[BEEF-vdW] Pt5CuIn4 (Pmm2, No. 25): conventional cell volume = 190.2 Å³, number of atoms in the cell = 10
[WC] wurtzite cadmium sulfide: conventional cell volume = 97.93 Å³, number of atoms in the cell = 4, volume per atom = 24.48 Å³
[revPBE+D3] HoAu2 (I4/mmm, No. 139): conventional cell volume (Z = 2) = 119.1 Å³
[EAM (force field)] AgCu2Al3 (P2/m) (remark: doubtful: it relaxed to a cell whose proportions differ from the given one's by over 8%): conventional cell volume (6 atoms) = 91.88 Å³
[r2SCAN meta-GGA] SrCaAgBi (F-43m, No. 216): conventional cell volume = 482.1 Å³, number of atoms in the cell = 16
[r2SCAN+U] CaV4O6 (P21/m, No. 11): conventional cell volume = 230.3 Å³, number of atoms in the cell = 22, volume per atom = 10.47 Å³
[revTPSS] ScPb2TaO6 (P4/mmm, No. 123): conventional cell volume (10 atoms) = 134.6 Å³
[SevenNet-0 (machine-learned potential)] Ta2S5 (Cmmm, No. 65): conventional cell volume (14 atoms) = 348.7 Å³, volume per atom = 24.91 Å³
[DFT (PBE)] Ba3ZrTi2O9 (Pmm2, No. 25): conventional cell volume = 210.1 Å³, number of formula units Z = 1
[HSE06 hybrid DFT] Au4Si5O12 (I-4, No. 82): conventional cell volume = 1131 Å³, number of formula units Z = 2, volume per atom = 26.94 Å³
[r2SCAN+rVV10] VMoSe2Te2 (P3m1, No. 156): conventional cell volume (Z = 2) = 278.1 Å³
[DFT (PBEsol)] GeSiO4 (P21/c, No. 14): conventional cell volume = 103.5 Å³, number of formula units Z = 2, volume per atom = 8.622 Å³
[r2SCAN meta-GGA] PdPt2Cu (P4/mmm, No. 123): conventional cell volume (4 atoms) = 57.25 Å³
[r2SCAN meta-GGA] manganese selenide (MnSe) (R-3m, No. 166): conventional cell volume (hexagonal axes, 6 atoms) = 119.6 Å³
[HSE06 hybrid DFT] CsAl3GeSb2 (P42/mmc, No. 131): conventional cell volume (Z = 2) = 422.1 Å³
[MACE-MPA-0+D3(BJ) (machine-learned potential)] SrPtO3 (Cmcm, No. 63): conventional cell volume (Z = 4) = 250.6 Å³